Calculated properties

According to r2SCAN, AlHf4Pd15 [#123] has an atomic volume of 15.5 Å³/atom.
According to r2SCAN, B2CaNiRu [#119] has a single-crystal elastic constant C11 of 265 GPa, a single-crystal elastic constant C12 of 100 GPa, a single-crystal elastic constant C13 of 27.6 GPa, a single-crystal elastic constant C33 of 129 GPa, a single-crystal elastic constant C44 of 45.4 GPa and a single-crystal elastic constant C66 of 135 GPa.